Calculated properties

Within r²SCAN+rVV10, Zn2Sn2SbAs3 in C2 (at 300 K) is found to have a frequency below which heat is carried (50%) of 37 cm-1 and a frequency below which heat is carried (90%) of 90 cm-1.
Within r²SCAN+U, NiFeTeO₆ in P4₂nm, #102 (T = 300 K) is found to have a frequency below which heat is carried (50%) of 92 cm-1 and a frequency below which heat is carried (90%) of 204 cm-1.
Within r²SCAN, Mg₄ZnO₅ in C2/m, #12 (T = 600 K) is found to have a frequency below which heat is carried (50%) of 104 cm-1 and a frequency below which heat is carried (90%) of 418 cm-1.
Ge(SeO₃)₂ in P2₁/c, #14 (T = 600 K) was studied in r²SCAN, where its frequency below which heat is carried (50%) equals 53 cm-1 and its frequency below which heat is carried (90%) equals 146 cm-1.
BaCrSe₂F in P2₁/m, #11 (T = 300 K) was studied in r²SCAN, where its frequency below which heat is carried (50%) equals 42 cm-1 and its frequency below which heat is carried (90%) equals 127 cm-1.
Within r²SCAN+U, MgMn₂WO₆ in P2₁/c, #14 (T = 300 K) is found to have a frequency below which heat is carried (50%) of 59 cm-1 and a frequency below which heat is carried (90%) of 267 cm-1.
Within r²SCAN+rVV10, Ba₂AuSe in Pmmn, #59 (T = 300 K) is found to have a frequency below which heat is carried (50%) of 39 cm-1 and a frequency below which heat is carried (90%) of 70 cm-1.
Within r²SCAN+U+rVV10, CoMn₃O₈ in R-3m, #166 (T = 300 K) is found to have a frequency below which heat is carried (50%) of 133 cm-1 and a frequency below which heat is carried (90%) of 279 cm-1.
AuCrS4 in P2/m (at 300 K) was studied in r²SCAN, where its frequency below which heat is carried (50%) equals 73 cm-1 and its frequency below which heat is carried (90%) equals 148 cm-1.
Within r²SCAN+rVV10, BaSrCa₂Se₄ in P2/m, #10 (T = 600 K) is found to have a frequency below which heat is carried (50%) of 50 cm-1 and a frequency below which heat is carried (90%) of 110 cm-1.
Within r²SCAN, FeGa₂S₄ (iron thiogallate) in I-42m, #121 (T = 600 K) is found to have a frequency below which heat is carried (50%) of 51 cm-1 and a frequency below which heat is carried (90%) of 108 cm-1.
TbH₂Br in R-3m, #166 (T = 300 K) was studied in r²SCAN+rVV10, where its frequency below which heat is carried (50%) equals 70 cm-1 and its frequency below which heat is carried (90%) equals 138 cm-1.
Within r²SCAN, monoclinic double perovskite Sr₂HoNbO₆ (T = 300 K) is found to have a frequency below which heat is carried (50%) of 60 cm-1 and a frequency below which heat is carried (90%) of 178 cm-1.
ZnSiAsP in I2₁2₁2₁, #24 (T = 600 K) was studied in r²SCAN, where its frequency below which heat is carried (50%) equals 49 cm-1 and its frequency below which heat is carried (90%) equals 94 cm-1.
CaBi₂MnO₆ in R3, #146 (T = 300 K) was studied in r²SCAN+U, where its frequency below which heat is carried (50%) equals 45 cm-1 and its frequency below which heat is carried (90%) equals 200 cm-1.
Within r²SCAN+U, La₂MgNiO₆ in R-3, #148 (T = 600 K) is found to have a frequency below which heat is carried (50%) of 103 cm-1 and a frequency below which heat is carried (90%) of 422 cm-1.
Within r²SCAN, BaPd(PO4)2 in C2/m (at 300 K) is found to have a frequency below which heat is carried (90%) of 331 cm-1.
Bi₂PdO₄ in P4/ncc, #130 (T = 300 K) was studied in r²SCAN, where its frequency below which heat is carried (50%) equals 35 cm-1 and its frequency below which heat is carried (90%) equals 116 cm-1.
Within r²SCAN, alpha-Cu3V2O8 in P-1 (at 300 K) is found to have a frequency below which heat is carried (50%) of 72 cm-1 and a frequency below which heat is carried (90%) of 230 cm-1.
Within r²SCAN, Ca₄RhO₆ in R-3c, #167 (T = 300 K) is found to have a frequency below which heat is carried (50%) of 87 cm-1 and a frequency below which heat is carried (90%) of 234 cm-1.
Within r²SCAN, CaZrSi₂O₇ in C2, #5 (T = 300 K) is found to have a frequency below which heat is carried (50%) of 95 cm-1 and a frequency below which heat is carried (90%) of 357 cm-1.
Ca₂GeB₂O₇ in P-42₁m, #113 (T = 300 K) was studied in r²SCAN, where its frequency below which heat is carried (50%) equals 86 cm-1 and its frequency below which heat is carried (90%) equals 170 cm-1.
Within r²SCAN+rVV10, Sr₃TaP₃O in Pnma, #62 (T = 300 K) is found to have a frequency below which heat is carried (50%) of 39 cm-1 and a frequency below which heat is carried (90%) of 77 cm-1.
Within r²SCAN, CuWO₄ (copper tungstate) in P-1, #2 (T = 600 K) is found to have a frequency below which heat is carried (50%) of 47 cm-1 and a frequency below which heat is carried (90%) of 235 cm-1.
Within r²SCAN+U, CuCoGaF₆ in P-31c, #163 (T = 300 K) is found to have a frequency below which heat is carried (50%) of 59 cm-1 and a frequency below which heat is carried (90%) of 255 cm-1.
Within r²SCAN, titanite-type CaAlSiO₄F (T = 600 K) is found to have a frequency below which heat is carried (50%) of 135 cm-1 and a frequency below which heat is carried (90%) of 450 cm-1.
Within r²SCAN+U, Fe₂Pt₂O₇ in Fd-3m, #227 (T = 600 K) is found to have a frequency below which heat is carried (50%) of 56 cm-1 and a frequency below which heat is carried (90%) of 172 cm-1.
RuAl₂ in Fddd, #70 (T = 300 K) was studied in r²SCAN, where its frequency below which heat is carried (50%) equals 112 cm-1 and its frequency below which heat is carried (90%) equals 264 cm-1.
YWN₃ in R3c, #161 (T = 600 K) was studied in r²SCAN, where its frequency below which heat is carried (50%) equals 69 cm-1 and its frequency below which heat is carried (90%) equals 297 cm-1.
FeSbO₂F₂ in C2/c, #15 (T = 300 K) was studied in r²SCAN+U, where its frequency below which heat is carried (50%) equals 61 cm-1 and its frequency below which heat is carried (90%) equals 235 cm-1.
Zr2N2S in P63/mmc (at 600 K) was studied in r²SCAN, where its frequency below which heat is carried (50%) equals 107 cm-1 and its frequency below which heat is carried (90%) equals 243 cm-1.
Within r²SCAN, Ho2SiO5 in P21/c (at 300 K) is found to have a frequency below which heat is carried (50%) of 56 cm-1 and a frequency below which heat is carried (90%) of 210 cm-1.